compound & symmetry & system & theory & remark & result \\
\hline
sodium tungsten oxide Na6WO6 & R-3, #148 & - & DFT (r2SCAN) & - & mean Bader charge (Na) 0.86 e; mean Bader charge (W) 3.10 e; mean Bader charge (O) -1.38 e \\
intermetallic Fe2WAl & Fm-3m, #225 & - & DFT (r2SCAN) & - & sizes of spin moments (with spin-orbit coupling, Fe) 1.85 μB \\
Al2TeSe & P-6m2, #187 & - & ensemble Monte Carlo (on r2SCAN's valleys corrected by HSE06) & still rising where the simulation ends & maximum drift velocity of electrons 0.76 10⁷ cm/s \\
strontium yttrium bismuth oxide Sr2YBiO6 & Fm-3m, #225 & - & DFT (r2SCAN) & - & field gradient Vzz (Sr) 0.00 ×10²¹ V/m²; field gradient Vzz (Y) 0.00 ×10²¹ V/m²; field gradient Vzz (Bi) 0.00 ×10²¹ V/m²; field gradient Vzz (O) 6.16 ×10²¹ V/m²; field gradient's asymmetry (O) 0.00; quadrupole coupling size (O) 3.81 MHz \\
UGeO4 & I41/amd & - & r2SCAN+U & - & sizes of spin moments (with spin-orbit coupling, U) 1.57 μB \\
intermetallic Ag3ZnAl2 & Pmmn, #59 & - & r2SCAN+rVV10 & - & density 7.72 g/cm³; energy above competing phases 8 meV/atom; cohesive energy 3.15 eV/atom; states at Fermi level 0.27 per eV per atom \\
NbMoSi2C4 & P3m1, #156 & - & DFT (r2SCAN) & - & bulk modulus 210 GPa \\
LiGaSi2O6 & C2/c & F on O's site, site 8f at 0.13 0.26 0.67 & r2SCAN with HSE06 band edges & The perfect crystal gains by a distortion that a defect or a carrier set off in another calculation, so it is probably unstable at 0 K, and these numbers are for the undistorted form & zero phonon line (hole capture at charge 0) 5.15 eV; relaxation energy (hole capture at charge 0) 1.99 eV; mean phonon energy (hole capture at charge 0) 63 meV; lower bound on the Huang Rhys factor (hole capture at charge 0) 31.7; classical barrier to nonradiative capture (hole capture at charge 0) 1.25 eV; emission peak if radiative (hole capture at charge 0) 3.16 eV \\
Sr4YMg5 & P4/mmm & - & DFT (r2SCAN) & - & states at the Fermi level per eV per atom of its element (Sr 4d) 0.99; states at the Fermi level per eV per atom of its element (Y 4d) 1.27 \\
intermetallic Nb5Bi & P4_2/mmc, #131 & - & DFT (r2SCAN) & - & shear modulus 71 GPa; Young's modulus 187 GPa \\
strontium rhodium bismuth antimonide Sr2Rh4BiSb3 & P-4m2, #115 & - & DFT (r2SCAN) & - & resistivity times mean free path along worst axis 70.1 ×10⁻¹⁶ Ω m² \\
HNiOCl(0 1 0) & R3m, #160 & thickness t = 4.9 Å & hybrid DFT (HSE06) & doubtful: the result may have an error that comes from the set-up or the analysis & largest spin moment on one atom 1.711 μB \\
C13H11N3O2 & P-1 & - & r2SCAN+rVV10 & - & electron density of states mass 3.8 m_e; effective density of conduction states at 300 K 1.8e+20 per cm³; distance to the next conduction band 0.41 eV; hole mass 4.9 m_e; hole density of states mass 5.0 m_e; effective density of valence states at 300 K 2.8e+20 per cm³ \\
Sc6OsO12 & R-3 & - & DFT (r2SCAN) & - & electron mass (in the ab plane) 3.1 m_e; electron mass (along c) 3.4 m_e \\
intermetallic PtCd4 & Im-3m, #229 & - & DFT (r2SCAN) & - & plasma frequency 2.57 eV; rms Fermi velocity 5.30 ×10⁵ m/s; resistivity times mean free path 40.7 ×10⁻¹⁶ Ω m² \\
NaCuHgSnSSe3 & P1 & - & DFT (PBEsol) & - & lowest optical phonon at the zone centre (negative if imaginary) 30.16 cm⁻¹ \\